## rock salt tin(II) telluride (SnTe) (Fm-3m)
GGA-PBEsol results
mean linear thermal expansion coefficient at 300 K: 18.29 10⁻⁶/K
mean Grüneisen parameter at 300 K: 2.077
heat capacity at constant pressure at 300 K: 50.88 J/(mol K)
entropy at 298.15 K: 99.76 J/(mol K)
lab value: linear thermal expansion coefficient = 20.8 10⁻⁶/K (300 K), heat capacity = 12 cal/(mol K) (NaCl type, 300 K), standard entropy = 98.7 J/(mol K) (298 K)

## AgZn2BO4 (I-42m)
r²SCAN results
vibrational entropy (50 K): 16.0 J/(mol K)
vibrational entropy (100 K): 50.4 J/(mol K)
vibrational entropy (200 K): 112.0 J/(mol K)
vibrational entropy (298 K): 164.0 J/(mol K)
vibrational entropy (600 K): 277.6 J/(mol K)
vibrational entropy (1000 K): 372.8 J/(mol K)

## Sr3Mg11 (Immm)
r²SCAN results
energy above hull: 61 meV/atom
cohesive energy: 1.75 eV/atom
states at Fermi level: 0.55 per eV per atom
unenhanced Sommerfeld coefficient: 18.1 mJ/(mol K²)
density: 2.15 g/cm³

## orthorhombic BaCu2Se2
r²SCAN results
vibrational entropy (50 K): 32.5 J/(mol K)
vibrational entropy (100 K): 88.0 J/(mol K)
vibrational entropy (200 K): 163.5 J/(mol K)
vibrational entropy (298 K): 211.5 J/(mol K)
vibrational entropy (600 K): 297.0 J/(mol K)
vibrational entropy (1000 K): 360.5 J/(mol K)

## Ag2GeSeS2 (Cmc2_1)
r²SCAN results
isochoric heat capacity (50 K): 60.6 J/(mol K)
isochoric heat capacity (100 K): 97.8 J/(mol K)
isochoric heat capacity (200 K): 129.6 J/(mol K)
isochoric heat capacity (298 K): 139.8 J/(mol K)
isochoric heat capacity (600 K): 147.0 J/(mol K)
isochoric heat capacity (1000 K): 148.8 J/(mol K)

## antiperovskite Sc3InN (Pm-3m)
PET-OMAD-S (machine-learned potential) results
mean linear thermal expansion coefficient at 300 K: 8.968 10⁻⁶/K
mean Grüneisen parameter at 300 K: 1.382
heat capacity at constant pressure at 300 K: 110.20 J/(mol K)
entropy at 298.15 K: 127.10 J/(mol K)

## AgCoPdO4 (Imma)
r²SCAN+U results
isochoric heat capacity (50 K): 20.3 J/(mol K)
isochoric heat capacity (100 K): 46.9 J/(mol K)
isochoric heat capacity (200 K): 97.3 J/(mol K)
isochoric heat capacity (298 K): 128.8 J/(mol K)
isochoric heat capacity (600 K): 160.3 J/(mol K)
isochoric heat capacity (1000 K): 169.4 J/(mol K)

## ordered Mg0.75Zn0.25O (Cm)
a learned potential, harmonic, at constant volume, on a structure that the potential relaxed and DFT didn't results
harmonic heat capacity at 298 K by a learned potential: 36.4 J/(mol K)